Computed values

## YSi3 (space group I4/mmm), (101) surface, ending in half a plane of Si over Y
r2SCAN results
surface energy γ: 0.89 J m-2

## U8NbMo2Tc(121) (space group Pmmm)
r2SCAN+rVV10 results
surface energy γ: 2.51 J m-2